Computed values

GaN, Mg_{Ga}–C_{Ga} pair by DFT-HSE06 => transition level above valence band (+1/0) 0.94 eV, transition level below conduction band (+1/0) 2.26 eV